formula & symmetry & method & result \\
\hline
TaAlCo$_{6}$ & P$\bar{6}$m2, hexagonal & DFT-r2SCAN & volume of the unit cell (8 atoms) 93.24 Å³ \\
MgYCuAs$_{2}$ & Cm, monoclinic & DFT-r2SCAN & unit cell volume 205.6 Å³; number of formula units Z 2; volume per atom 20.56 Å³ \\